DFT results

MACE-MPA-0 (machine-learned potential) predicts that CaZrSi2O7 [C2] has a cell volume (22 atoms) of 283.5 Å³ and a volume per atom of 12.88 Å³.
r²SCAN gives BaMg₂Au₃ [Cmcm] a unit cell volume of 577.0 Å³ and a number of atoms in the cell of 24.
HISS gives YCo₂NiGa₄ [R-3m] a volume of the conventional unit cell (hexagonal axes) of 351.1 Å³ and a number of atoms in the cell of 24.
HSE gives AgLuTe₂ [R-3m] a cell volume (hexagonal axes) of 343.2 Å³ and a number of formula units Z of 3.
PET-MAD-S 1.6 (machine-learned potential) predicts that TaTiB4 [P6/mmm] has a cell volume V (Z = 1) of 52.86 Å³.
r²SCAN gives K2NiO3 [C2/m] a volume of the unit cell of 451.0 Å³ and a number of formula units Z of 4.
r²SCAN gives Sc3SiS2 [Immm] a cell volume of 224.4 Å³ and a number of formula units Z of 2.
r2SCAN+rVV10 predicts that In2IrO6 [P42/mnm] has a unit cell volume of 219.1 Å³ and a number of atoms in the cell of 18.
HSE predicts that quaternary Heusler MnCoNiSn has a unit cell volume (16 atoms) of 225.6 Å³.
MACE-MPA-0 (machine-learned potential) predicts that ZrHfSi₂ [Pmc2₁] has a volume of the conventional unit cell of 138.4 Å³, a number of formula units Z of 2 and a volume per atom of 17.30 Å³.
GGA-PBEsol gives LaNi₂P₂ [I4/mmm] a cell volume of 149.4 Å³ and a number of formula units Z of 2.
rVV10 gives Pd2Te2SeS [P3m1] a cell volume V of 135.3 Å³ and a number of formula units Z of 1.